Simulation summary

Formula & Symmetry & Theory & Result \\
\hline
TaRuPt2 & P4/mmm & r2SCAN & formation energy relative to the convex hull 14 meV/atom; cohesive energy (E_coh) 7.04 eV/atom; electronic density of states at the Fermi level N(EF) 0.64 per eV per atom; γ_band 6.04 mJ/(mol K²); mass density 18.47 g/cm³; ΔEf with SOC -0.638 eV/atom \\
Al2In2La3 & #12 & r2SCAN & formation energy relative to the convex hull 53 meV/atom; cohesive energy (E_coh) 3.95 eV/atom; electronic density of states at the Fermi level N(EF) 0.70 per eV per atom; γ_band 11.55 mJ/(mol K²); mass density 5.58 g/cm³ \\
FeSi-type GaPd & - & r2SCAN & formation energy relative to the convex hull 0.0 meV/atom; cohesive energy (E_coh) 4.13 eV/atom; electronic density of states at the Fermi level N(EF) 0.26 per eV per atom; γ_band 1.24 mJ/(mol K²); mass density 9.92 g/cm³ \\
TiHfCa2As4 & #10 & r2SCAN & formation energy relative to the convex hull 8 meV/atom; cohesive energy (E_coh) 4.60 eV/atom; electronic density of states at the Fermi level N(EF) 0.16 per eV per atom; γ_band 3.04 mJ/(mol K²); mass density 5.72 g/cm³; ΔEf with SOC -1.263 eV/atom \\
V2CrGe & P42/mmc & r2SCAN & formation energy relative to the convex hull 19 meV/atom; cohesive energy (E_coh) 4.47 eV/atom; electronic density of states at the Fermi level N(EF) 0.53 per eV per atom; γ_band 4.96 mJ/(mol K²); mass density 7.26 g/cm³ \\
Ag2Pd5La5 & #12 & r2SCAN & formation energy relative to the convex hull 74 meV/atom; cohesive energy (E_coh) 4.49 eV/atom; electronic density of states at the Fermi level N(EF) 0.61 per eV per atom; γ_band 17.3 mJ/(mol K²); mass density 8.03 g/cm³ \\
AlPd2Mg & #225 & r2SCAN & formation energy relative to the convex hull 0.0 meV/atom; cohesive energy (E_coh) 4.21 eV/atom; electronic density of states at the Fermi level N(EF) 0.36 per eV per atom; γ_band 3.36 mJ/(mol K²); mass density 7.40 g/cm³ \\
Ca3Rh3Ge8 & C2/m & r2SCAN & formation energy relative to the convex hull 144 meV/atom; cohesive energy (E_coh) 4.33 eV/atom; electronic density of states at the Fermi level N(EF) 0.37 per eV per atom; γ_band 12.2 mJ/(mol K²); mass density 6.44 g/cm³ \\
NiCoP & #62 & r2SCAN & formation energy relative to the convex hull 70 meV/atom; cohesive energy (E_coh) 4.69 eV/atom; electronic density of states at the Fermi level N(EF) 0.31 per eV per atom; γ_band 2.19 mJ/(mol K²); mass density 7.79 g/cm³ \\
Sc5Si2Bi & I4/mcm & r2SCAN & formation energy relative to the convex hull 24 meV/atom; cohesive energy (E_coh) 4.72 eV/atom; electronic density of states at the Fermi level N(EF) 0.73 per eV per atom; γ_band 13.68 mJ/(mol K²); mass density 4.78 g/cm³; ΔEf with SOC -0.741 eV/atom \\
PtNi2W & #62 & r2SCAN & formation energy relative to the convex hull 0.0 meV/atom; cohesive energy (E_coh) 5.94 eV/atom; electronic density of states at the Fermi level N(EF) 0.59 per eV per atom; γ_band 5.56 mJ/(mol K²); mass density 16.03 g/cm³; ΔEf with SOC -0.191 eV/atom \\
VNbSe4 & #187 & r2SCAN+rVV10 & formation energy relative to the convex hull 26 meV/atom; cohesive energy (E_coh) 4.67 eV/atom; electronic density of states at the Fermi level N(EF) 0.21 per eV per atom; γ_band 2.94 mJ/(mol K²); mass density 5.88 g/cm³ \\
AlGa9In2 & #123 & r2SCAN & formation energy relative to the convex hull 112 meV/atom; cohesive energy (E_coh) 2.72 eV/atom; electronic density of states at the Fermi level N(EF) 0.41 per eV per atom; γ_band 11.6 mJ/(mol K²); mass density 6.27 g/cm³ \\
Ni6B2As & #71 & r2SCAN & formation energy relative to the convex hull 82 meV/atom; cohesive energy (E_coh) 5.00 eV/atom; electronic density of states at the Fermi level N(EF) 0.54 per eV per atom; γ_band 11.34 mJ/(mol K²); mass density 8.51 g/cm³ \\
Ga2NiMn & #123 & r2SCAN & formation energy relative to the convex hull 96 meV/atom; cohesive energy (E_coh) 3.64 eV/atom; electronic density of states at the Fermi level N(EF) 0.54 per eV per atom; γ_band 5.08 mJ/(mol K²); mass density 8.13 g/cm³ \\
Cu5Pt6B & #71 & r2SCAN & formation energy relative to the convex hull 86 meV/atom; cohesive energy (E_coh) 5.10 eV/atom; electronic density of states at the Fermi level N(EF) 0.46 per eV per atom; γ_band 13.1 mJ/(mol K²); mass density 15.92 g/cm³; ΔEf with SOC -0.107 eV/atom \\
Bi2Ni3 & #164 & r2SCAN+rVV10 & formation energy relative to the convex hull 82 meV/atom; cohesive energy (E_coh) 3.88 eV/atom; electronic density of states at the Fermi level N(EF) 0.83 per eV per atom; γ_band 9.75 mJ/(mol K²); mass density 10.4 g/cm³; ΔEf with SOC 0.126 eV/atom \\
Ti3MoC4 & R-3m & r2SCAN & formation energy relative to the convex hull 62 meV/atom; cohesive energy (E_coh) 7.02 eV/atom; electronic density of states at the Fermi level N(EF) 0.24 per eV per atom; γ_band 4.56 mJ/(mol K²); mass density 5.88 g/cm³ \\
CuPd4Te & #63 & r2SCAN & formation energy relative to the convex hull 46 meV/atom; cohesive energy (E_coh) 3.94 eV/atom; electronic density of states at the Fermi level N(EF) 0.62 per eV per atom; γ_band 8.70 mJ/(mol K²); mass density 10.96 g/cm³; ΔEf with SOC -0.171 eV/atom \\
BiPd14Sb & #123 & r2SCAN & formation energy relative to the convex hull 29 meV/atom; cohesive energy (E_coh) 4.06 eV/atom; electronic density of states at the Fermi level N(EF) 0.80 per eV per atom; γ_band 30.2 mJ/(mol K²); mass density 11.99 g/cm³; ΔEf with SOC -0.151 eV/atom \\
Hf3As & #15 & r2SCAN & formation energy relative to the convex hull 0.0 meV/atom; cohesive energy (E_coh) 6.21 eV/atom; electronic density of states at the Fermi level N(EF) 0.50 per eV per atom; γ_band 4.72 mJ/(mol K²); mass density 12.71 g/cm³; ΔEf with SOC -0.721 eV/atom \\
Ba3SnSb2O9 & P-3m1 & r2SCAN & formation energy relative to the convex hull 72 meV/atom; cohesive energy (E_coh) 4.93 eV/atom; electronic density of states at the Fermi level N(EF) 0.07 per eV per atom; γ_band 2.6 mJ/(mol K²); mass density 6.84 g/cm³; ΔEf with SOC -2.253 eV/atom \\
AuAg5Se3 & #2 & r2SCAN & formation energy relative to the convex hull 99 meV/atom; cohesive energy (E_coh) 2.86 eV/atom; electronic density of states at the Fermi level N(EF) 0.03 per eV per atom; γ_band 0.72 mJ/(mol K²); mass density 8.27 g/cm³; ΔEf with SOC -0.036 eV/atom \\
Co2CaB2N & #139 & r2SCAN & formation energy relative to the convex hull 74 meV/atom; cohesive energy (E_coh) 5.40 eV/atom; electronic density of states at the Fermi level N(EF) 0.38 per eV per atom; γ_band 5.40 mJ/(mol K²); mass density 5.17 g/cm³ \\
Au6Zn5 & Immm & r2SCAN & formation energy relative to the convex hull 21 meV/atom; cohesive energy (E_coh) 2.73 eV/atom; electronic density of states at the Fermi level N(EF) 0.27 per eV per atom; γ_band 6.9 mJ/(mol K²); mass density 13.96 g/cm³; ΔEf with SOC -0.201 eV/atom \\
RhCaO3 & #11 & r2SCAN & formation energy relative to the convex hull 0.0 meV/atom; cohesive energy (E_coh) 5.13 eV/atom; electronic density of states at the Fermi level N(EF) 0.20 per eV per atom; γ_band 2.40 mJ/(mol K²); mass density 5.69 g/cm³ \\
Zn2Sr5Ba4 & #10 & r2SCAN & formation energy relative to the convex hull 59 meV/atom; cohesive energy (E_coh) 1.85 eV/atom; electronic density of states at the Fermi level N(EF) 0.69 per eV per atom; γ_band 17.9 mJ/(mol K²); mass density 3.24 g/cm³ \\
RhCa2SrBa & #123 & r2SCAN & formation energy relative to the convex hull 51 meV/atom; cohesive energy (E_coh) 2.87 eV/atom; electronic density of states at the Fermi level N(EF) 0.56 per eV per atom; γ_band 6.60 mJ/(mol K²); mass density 3.45 g/cm³ \\
MnFeCoSi & F-43m & r2SCAN & formation energy relative to the convex hull 71 meV/atom; cohesive energy (E_coh) 4.63 eV/atom; electronic density of states at the Fermi level N(EF) 0.30 per eV per atom; γ_band 2.84 mJ/(mol K²); mass density 7.63 g/cm³ \\
SrCdInGa2 & I-4m2 & r2SCAN & formation energy relative to the convex hull 0.0 meV/atom; cohesive energy (E_coh) 2.63 eV/atom; electronic density of states at the Fermi level N(EF) 0.23 per eV per atom; γ_band 2.70 mJ/(mol K²); mass density 6.35 g/cm³ \\
Pu2K2F7 & #65 & r2SCAN & formation energy relative to the convex hull 56 meV/atom; cohesive energy (E_coh) 4.88 eV/atom; electronic density of states at the Fermi level N(EF) 0.55 per eV per atom; γ_band 14.3 mJ/(mol K²); mass density 5.61 g/cm³; ΔEf with SOC -3.537 eV/atom \\
Zr2UTl2Se6 & #12 & r2SCAN+rVV10 & formation energy relative to the convex hull 39 meV/atom; cohesive energy (E_coh) 4.81 eV/atom; electronic density of states at the Fermi level N(EF) 0.37 per eV per atom; γ_band 9.7 mJ/(mol K²); mass density 6.90 g/cm³; ΔEf with SOC -1.247 eV/atom \\